First-principles data

Formula & Space group & Theory & K0 [GPa] \\
\hline
Mg3CdO4 & No. 221 & PET-OMAD-S (machine-learned potential) & 153 \\